DFT results

CoMnNiPd (space group Pmm2) by DFT (LDA) (remark: another spin order may be lower) -> magnetic moment 6.09 μB per formula unit
Co$_{5}$Y$_{8}$ (space group P2$_{1}$/c) by DFT-r2SCAN -> magnetic moment 0.00 μB per formula unit
GaIr$_{2}$Sn$_{2}$ (space group P6$_{3}$/mmc) by DFT-r2SCAN -> magnetic moment 0.00 μB per formula unit
As$_{4}$Mn$_{5}$V (space group Cmc2$_{1}$) by DFT-PBE (remark: another spin order may be lower) -> magnetic moment 12.8 μB per formula unit
Cl$_{9}$Cs$_{3}$Nb$_{2}$ (space group P6$_{3}$/mmc) by r2SCAN+rVV10 -> magnetic moment 0.00 μB per formula unit
Li$_{3}$O$_{4}$Rh (space group Cmmm) by DFT-r2SCAN -> magnetic moment 0.00 μB per formula unit
ReNb2ZrS8 (space group P3m1, trigonal) by DFT-r2SCAN (remark: another spin order may be lower) -> magnetic moment 1.76 μB per formula unit
BaHSi (space group Cmcm) by DFT-r2SCAN -> magnetic moment 0.00 μB per formula unit
CoMoTi$_{4}$ (space group P3m1) by DFT-r2SCAN -> magnetic moment 2.08 μB per formula unit
O$_{12}$Os$_{2}$Sr$_{3}$Tc$_{2}$ (space group P$\bar{4}$m2) by r2SCAN+rVV10 -> magnetic moment 0.00 μB per formula unit
BiBrO$_{2}$Sn (space group I4mm) by r2SCAN+rVV10 -> magnetic moment 0.00 μB per formula unit
CeCuNP (space group P4/nmm) by DFT-r2SCAN -> magnetic moment 0.00 μB per formula unit
AlCu$_{2}$Sc$_{6}$ (space group Immm) by DFT-r2SCAN -> magnetic moment 0.46 μB per formula unit
FeMn$_{3}$ (space group Immm) by DFT-r2SCAN (remark: the magnetic order is undecided) -> magnetic moment 0.00 μB per formula unit
Ba2MnNiO6 (space group P4/mmm) by revPBE (remark: another spin order may be lower) -> magnetic moment 4.08 μB per formula unit
NiRhPt14 (space group Amm2) by DFT-r2SCAN -> magnetic moment 6.6 μB per formula unit